Calculated properties

Gd2SiO5 [C2/c], at 600 K
functional: DFT-r2SCAN
cubic force at classical thermal amplitudes (% of harmonic): 20
four-phonon percentage of the total scattering rate of heat-carrying phonons: 20
Wigner coherence term as a percentage of total κ_L: 32

Tb3Si2S8I [C2/c], at 600 K
functional: DFT-r2SCAN
cubic force at classical thermal amplitudes (% of harmonic): 22
four-phonon percentage of the total scattering rate of heat-carrying phonons: 22
Wigner coherence term as a percentage of total κ_L: 54